DFT-r2SCAN run on NaZr2(AsO4)3 [R-3c], at 300 K finished: phonon frequency at 50% of cumulative κ_lat (grain size 100 nm) = 81 1/cm, phonon frequency at 90% of cumulative κ_lat (grain size 100 nm) = 268 1/cm
DFT-HSE06 run on anatase TiO2 [I41/amd], F on O's site next to Nb on Ti's site finished: Eb for Fermi level at the host's own trapped hole's level (positive means attraction) = -0.20 eV, Eb for EF at midgap (positive means attraction) = -0.20 eV, Eb for EF at the CBM (positive means attraction) = -0.20 eV, Eb for neutral pair from neutral constituents (positive means attraction) = -0.20 eV
DFT-r2SCAN run on Rb3Ta3O6(BO3)2 [P-62m] finished: SOC-corrected cohesive energy = 6.41 eV per atom
HSE06+SOC run on SrAuScTe3 [P21/m], hole-type charge carriers finished: thermopower S with 1e+18 carriers/cm³ at 300 K = 364 μV/K, thermopower S with 1e+19 carriers/cm³ at 300 K = 181 μV/K, thermopower S with 1e+20 carriers/cm³ at 300 K = 61 μV/K, thermopower S with 1e+21 carriers/cm³ at 300 K = 19 μV/K
DFT-PBEsol run on Hf2WSSe5 [P3m1] finished: computed band gap Eg = 0.0 eV
DFT-r2SCAN run on CuGaAl [P4/nmm] finished: CIELAB lightness = 77, CIE a* = -1, CIELAB b* = -18, C* = 18
r2SCAN+rVV10 run on NH4TlBr3 [P1] finished: enthalpy of formation = -0.6 eV per atom
DFT-r2SCAN run on Gd2YTaO7 [Cmcm] finished: TN = 3.6 K, magnetic ordering temperature in the mean-field approximation = 6.2 K, Weiss temperature = -6.7 K, spin-wave bandwidth = 0.45 meV, maximum spin wave speed c_max = 0.20 km/s, spin-wave velocity along the slowest direction = 0.10 km/s
r2SCAN+U run on MnFeTi(PO4)3 [R3c], at 300 K finished: κL = 2.6 W/m·K, isotope-pure lattice thermal conductivity (LTC) = 2.7 W/m·K, polycrystalline lattice thermal conductivity (100 nm grain size) = 2.1 W/m·K, thermal diffusivity due to phonons = 1.2 mm²/s, isochoric volumetric heat capacity = 2.21 MJ/(m³ K), Cv-weighted anharmonic phonon linewidth as % of frequency = 3.7
DFT-HSE06 run on Al8P5Sb3 [Pm], +2.25% biaxial strain in the (010) plane finished: volume per atom = 24 Å3/atom
DFT-r2SCAN run on Ta2Ru5Si [Pbam] finished: ε2 at 3 eV excluding the intraband (Drude) term = 32, ε2 at 5 eV excluding the intraband (Drude) term = 16
DFT-r2SCAN run on orthorhombic BaNb2O6 [C2221] finished: vib. free energy (50 K) = 64 meV per atom, vib. free energy (100 K) = 62 meV per atom, vib. free energy (200 K) = 51 meV per atom, vib. free energy (298 K) = 32 meV per atom, vib. free energy (600 K) = -60 meV per atom, vib. free energy (1000 K) = -239 meV per atom
PET-OMat-S (machine-learned potential) run on Ta4ReWMnCu [Pmm2] finished: enthalpy of formation = -0.1 eV per atom
r2SCAN+rVV10 run on CsHgScSe3 [Cmcm] finished: volume per atom = 29 Å3/atom
DFT-r2SCAN run on Ir4CuB3 [Pmmm] finished: Fermi-level density of states = 0.31 per eV per atom
DFT-r2SCAN run on PaRu2Au [P4/mmm] finished: enthalpy of formation = -0.5 eV per atom
DFT-r2SCAN run on PuOF [P4/nmm] finished: valence-band separation Ev1 − Ev2 within the VBM spin channel = 0.26 eV
DFT-r2SCAN run on WMo3Cr4 [Pmmm] finished: modulus of rigidity = 125 GPa, E = 320 GPa, lateral contraction ratio ν = 0.28, density ρ = 10.3 g/cc, incompressibility K = 242 GPa, universal elastic anisotropy index = 0.31
r2SCAN shifted to the HSE06 gap run on Ag2SeCl [P21/c] finished: computed excess of the optical onset over the energy gap = 0.23 eV, direct optical absorption onset E_onset at 10 μm⁻¹ = 2.26 eV, optical absorption coefficient for vertical transitions at a wavelength of 589 nm = 7.2 per μm, ideal solar cell efficiency for a 0.5 μm thick absorber with direct absorption only = 24.5 %
DFT-r2SCAN run on Mg3Pd3In [R-3m] finished: volume per atom = 18 Å3/atom
r2SCAN shifted to the HSE06 gap run on Sr3B6O11F2 [P21] finished: direct optical absorption onset E_onset at 1 μm⁻¹ = 8.14 eV, computed excess of the optical onset over the energy gap = 0.90 eV, direct optical absorption onset E_onset at 10 μm⁻¹ = 8.83 eV, optical absorption coefficient for vertical transitions at a wavelength of 589 nm = 0.00 per μm, ideal solar cell efficiency for a 0.5 μm thick absorber with direct absorption only = 0.0 %
r2SCAN+rVV10 run on SrHI [P4/nmm] finished: 1D u_rms(Sr) at 298 K = 0.121 angstrom, 1D u_rms(H) at 298 K = 0.168 angstrom, 1D u_rms(I) at 298 K = 0.126 angstrom
DFT-r2SCAN run on TaNb2B4(011) slab [Immm], outermost layer B, subsurface B and B finished: vacuum work function = 5.4 eV
DFT (LDA) run on Ba3NF3(010) slab [P21/m], 6.0 Å thin film finished: E_vac − E_CBM = 1.3 eV